Calculated properties

Co(SO4)2 (No. 12) was studied in r²SCAN+U+rVV10, where its unsigned quadrupole coupling constant (QCC) of S equals 8.43 MHz and its highest nuclear quadrupole resonance frequency of sulfur equals 4.22 MHz.
Within DFT (r2SCAN), TiVMn2As4 (No. 10) is found to have an unsigned quadrupole coupling constant (QCC) of V of 3.62 MHz and a highest nuclear quadrupole resonance frequency of vanadium of 0.702 MHz.